r2SCAN run on orthorhombic Rh2Si in Pnma, No. 62 finished: ρ = 9.86 g cm⁻³, energy relative to competing phases = -33 meV atom⁻¹, energy of cohesion = 5.93 eV per atom, DOS(EF) = 0.75 per eV per atom; vs experiment: density 9.9 g/cm³ (α-Co2Si type)
r2SCAN run on La2Ni14Si3 in R32 finished: ρ = 8.10 g cm⁻³, energy relative to competing phases = 50 meV atom⁻¹, energy of cohesion = 4.97 eV per atom, DOS(EF) = 0.72 per eV per atom
PBE run on NiAsSe in P213 finished: ρ = 6.96 g cm⁻³, energy relative to competing phases = -26 meV atom⁻¹, energy of cohesion = 3.74 eV per atom, DOS(EF) = 0.53 per eV per atom; vs experiment: NiAsSe (jolliffeite, Pa-3): density 7.1 g/cm³ (calculated from X-ray cell)
r2SCAN+rVV10 run on orthorhombic BiSrLi in Pnma, No. 62 finished: ρ = 5.88 g cm⁻³, energy relative to competing phases = -84 meV atom⁻¹, energy of cohesion = 3.05 eV per atom